Ag₂GeS₃(100) (Cmc2₁) on LuVO₄(100) (I4₁/amd)
functional: r2SCAN+rVV10
work of separation: 0.32 J/m²
shortest distance across: 2.52 Å
interface dipole: 0.25 eV

WSe₂(0001) (P6₃/mmc) on KAgO(101) (I4/mmm)
functional: r2SCAN+rVV10
work of separation: 0.237 J/m²
shortest distance across: 3.10 Å
interface dipole: 1.08 eV

Cu(100) (Fm3̄m) on La₄Ti₃O₁₂(101̄4) (R3̄)
functional: r2SCAN+rVV10
remark: this method failed a lab check: work of separation
work of separation: 0.861 J/m²

MoTe₂(001) (P2₁/m) on ZnTe(110) (F4̄3m)
functional: r2SCAN+rVV10
remark: this method failed a lab check: work of separation
work of separation: 0.209 J/m²

Gd₃NbO₇(100) (Cmcm) on ZnTe(110) (F4̄3m)
functional: r2SCAN+rVV10
work of separation: 1.00 J/m²
shortest distance across: 1.94 Å

Fm-3m HfC(100) on Fd-3m HfW2(100)
functional: r2SCAN+rVV10
work of separation: 3.90 J/m²
shortest distance across: 2.01 Å
contact potential: 0.0728 eV

Pt(001) on MgWO4(010) (wolframite structure)
functional: r2SCAN+rVV10
remark: this method failed a lab check: a work of adhesion's change between two substrates
work of separation: 0.75 J/m²
work of adhesion (at most twice the metal's surface energy): 0.75 J/m²
contact angle: 134 degrees

MoO₃(100) (molybdite type) with a Co(0001) overlayer
functional: r2SCAN+rVV10
remark: this method failed its lab check
work of separation: 1.03 J/m²
work of adhesion (at most twice the metal's surface energy): 1.03 J/m²
contact angle: 127 degrees

BiVO₄(010) (C2/c) on CaSO₄(010) (Cmcm)
functional: r2SCAN+rVV10
work of separation: 0.656 J/m²
shortest distance across: 2.51 Å
interface dipole: 0.0669 eV

InSb(110) (F4̄3m) on CaCl₂(110) (Pnnm)
functional: r2SCAN+rVV10
work of separation: 0.214 J/m²
shortest distance across: 2.81 Å
interface dipole: -0.528 eV

Sn(101) (I4₁/amd) on Ti₈C₅(011̄5) (R3̄m), coincidence cell 3
functional: r2SCAN+rVV10
work of separation: 2.68 J/m²
shortest distance across: 2.34 Å
contact potential: 0.265 eV

AlSb(110) (F4̄3m) on InGaSb₂(112) (P4̄m2) [zincblende (110)]
functional: r2SCAN+rVV10
work of separation: 1.35 J/m²
shortest distance across: 2.66 Å
interface dipole: 0.07 eV

ErAs(100) (Fm3̄m) on Ta₂C(0001) (P3̄m1)
functional: r2SCAN+rVV10
work of separation: 2.75 J/m²
shortest distance across: 2.64 Å
contact potential: -0.970 eV

Li(100) (Im3̄m) on BiOF(001) (P4/nmm)
functional: r2SCAN+rVV10
remark: this method failed a lab check: work of separation
work of separation: 2.32 J/m²

Co₂FeAl(111) (Fm3̄m) on La₂O₃(0001) (P3̄m1)
functional: r2SCAN+rVV10
remark: this method failed a lab check: work of separation
work of separation: 2.24 J/m²

ZrN(110) (rock salt type) with a CuPd(110) overlayer
functional: r2SCAN+rVV10
work of separation: 3.34 J/m²
work of adhesion (at most twice the metal's surface energy): 3.34 J/m²
contact angle: 45 degrees
spacing: 2.00 Å

MgCu₂(100) (Fd3̄m) on Ca₄As₂O(001) (I4/mmm)
functional: r2SCAN+rVV10
remark: this method failed a lab check: work of separation
work of separation: 1.19 J/m²

Na(100) (Im3̄m) on MoN(101̄0) (P6₃mc)
functional: r2SCAN+rVV10
work of separation: 1.11 J/m²
shortest distance across: 2.37 Å
contact potential: -1.74 eV

PtSn(101̄0) (P6₃/mmc) on AgAlO₂(101̄0) (P6₃/mmc)
functional: r2SCAN+rVV10
remark: this method failed a lab check: work of separation
work of separation: 0.96 J/m²

P63/mmc Nb2AlC(0001) on Fm-3m GeTe(111)
functional: r2SCAN+rVV10
remark: this method failed a lab check: work of separation
work of separation: 2.82 J/m²

LiBr(100) (Fm3̄m) on BaSiN₂(010) (Cmce)
functional: r2SCAN+rVV10
work of separation: 0.393 J/m²
shortest distance across: 1.97 Å
interface dipole: 1.51 eV

PtAs₂(100) (Pa3̄) on GeO₂(110) (P4₂/mnm)
functional: r2SCAN+rVV10
work of separation: 1.25 J/m²
shortest distance across: 1.83 Å
interface dipole: -1.32 eV

Ge₂Sb₂Te₅(0001) (P3̄m1) on ZrO₂(100) (Pca2₁)
functional: r2SCAN+rVV10
work of separation: 0.346 J/m²
shortest distance across: 3.17 Å
interface dipole: -0.413 eV

RbAgO(110) (I4/mmm) on BN(110) (F4̄3m)
functional: r2SCAN+rVV10
work of separation: 0.336 J/m²
shortest distance across: 2.96 Å
interface dipole: -0.989 eV